Simulation summary

A niobium atom occupying a vanadium lattice site (Nb(V)) in α-zinc orthovanadate (1 of 4 replaced) was studied in HSE06 hybrid DFT, where its substitution energy E_sub equals -0.69 eV.
alpha-As2Te3 [C2/m] was studied in B3LYP (remark: it relaxed far from the starting structure), where its calculated smallest valence-to-conduction band separation at the same k-point equals 1.18 eV. Experiment gives As2Te3 (C2/m) a band gap of 1.0 eV (298 K).
Within r2SCAN+rVV10, an YN(100)/SnTe(100) junction is found to have a work of interfacial separation of 0.757 J m-2, a minimum distance across the interface d_min of 2.25 Å and an interface dipole Δ of -1.25 eV.
Within r2SCAN meta-GGA, Ba4 Fe1 O12 Os2 [R-3m] is found to have a ΔE_f of -2.18 eV per atom.